Simulation summary

Mo2OBr2 (C2/m) by r²SCAN+U+rVV10 => net magnetic moment per formula unit 0.00 μB
B20 CoGe (P2_13) by DFT (r2SCAN) (remark: the magnetic order is undecided) => magnetic moment 0.00 μB/formula unit
FePt5Sb (P4/mmm) by DFT (r2SCAN) => net moment 0.00 μB per formula unit
Bi2FeGaO6 (P21/c) by r²SCAN+U => net moment 0.00 μB/formula unit
Pt2NiGe (I4/mcm) by DFT (r2SCAN) => magnetic moment 0.00 μB/formula unit
Ru3Be (R-3m) by DFT (r2SCAN) => net magnetic moment 0.00 μB per formula unit
Ca5Ge2Bi (I4/mcm) by r²SCAN+rVV10 (remark: the magnetic order is undecided) => total spin moment per formula unit 1.0 μB
ZrMn6Ga6 (Amm2) by DFT (r2SCAN) => net moment 0.00 μB/formula unit
Rb2LiNiH6 (P-3m1) by DFT (r2SCAN) => magnetic moment 1.0 μB per formula unit
Ir2BeSi (Fm-3m) by DFT (r2SCAN) => net magnetic moment 0.00 μB per formula unit
Mg3N2 (R-3c) by DFT (r2SCAN) => magnetic moment 0.00 μB/formula unit
HfZr3VN5 (I4mm) by hybrid DFT (HSE06) (remark: not the ground state) => net moment 2.49 μB/formula unit
Co3Ni3Cu10 (Cmmm) by DFT (r2SCAN) (remark: another spin order may be lower) => net magnetic moment per formula unit 7.03 μB
TlSe-type KInS2 (I4/mcm) by r²SCAN+rVV10 => net moment 0.00 μB/formula unit
LiHoPd6O8 (Pm-3) by r²SCAN+rVV10 (remark: 4f moments left out) => net moment per formula unit 0.00 μB
Li2MnTa3O8 (R3m) by DFT (r2SCAN) (remark: another spin order may be lower) => net magnetic moment 4.47 μB/formula unit